[r2SCAN] tetragonal Nb5Pt4Au (space group P4/mmm, tetragonal): L* = 83, CIE a* = 0.00, CIELAB yellow-blue coordinate b* = 6, C*ab = 6
[r2SCAN] tetragonal SrMg2Ir2B (space group P4/mmm, tetragonal): L* = 64, CIE a* = 9, CIELAB yellow-blue coordinate b* = -3, C*ab = 10
[r2SCAN] tetragonal Co3Zn4 (space group I4/mmm, tetragonal): L* = 81, CIE a* = -2, CIELAB yellow-blue coordinate b* = 2, C*ab = 3
[r2SCAN] orthorhombic Sr3Ag3In8 (space group Immm, orthorhombic): L* = 83, CIE a* = 1, CIELAB yellow-blue coordinate b* = -1, C*ab = 2
[r2SCAN] orthorhombic Ca2Ga3Al5 (space group Ibam, orthorhombic): L* = 82, CIE a* = -1, CIELAB yellow-blue coordinate b* = -3, C*ab = 3
[r2SCAN] tetragonal Y4ScRh5 (space group P4/mmm, tetragonal): L* = 72, CIE a* = 4, CIELAB yellow-blue coordinate b* = 17, C*ab = 17
[r2SCAN] orthorhombic HfMo (space group Imma, orthorhombic): L* = 76, CIE a* = 0.00, CIELAB yellow-blue coordinate b* = -3, C*ab = 3
[r2SCAN] ZrFeSi2 (space group Pnma): L* = 79, CIE a* = 1, CIELAB yellow-blue coordinate b* = 4, C*ab = 4
[r2SCAN] tetragonal Pd2SbO6 (space group P4_2/mnm, tetragonal): L* = 55, CIE a* = 0.00, CIELAB yellow-blue coordinate b* = -12, C*ab = 12
[r2SCAN] rhombohedral CaPt2Zn (space group R-3m, rhombohedral): L* = 77, CIE a* = 1, CIELAB yellow-blue coordinate b* = -4, C*ab = 4
[r2SCAN] tetragonal RhSn4 (space group I4_1/acd, tetragonal): L* = 83, CIE a* = 0.00, CIELAB yellow-blue coordinate b* = -1, C*ab = 1
[r2SCAN] Ca5CuAu2 (space group Pbam): L* = 88, CIE a* = -1, CIELAB yellow-blue coordinate b* = 1, C*ab = 1
[r2SCAN] hexagonal Mn2AlC (space group P6_3/mmc, hexagonal): L* = 77, CIE a* = -2, CIELAB yellow-blue coordinate b* = 7, C*ab = 7
[r2SCAN] rhombohedral W2Mn3Co (space group R-3m, rhombohedral): L* = 81, CIE a* = 0.00, CIELAB yellow-blue coordinate b* = 1, C*ab = 1
[r2SCAN] BaSrMg2Ge2 (space group P4mm): L* = 77, CIE a* = -3, CIELAB yellow-blue coordinate b* = 1, C*ab = 3
[r2SCAN] tetragonal Ho5Ni2Bi (space group I4/mcm, tetragonal): L* = 76, CIE a* = 1, CIELAB yellow-blue coordinate b* = 8, C*ab = 8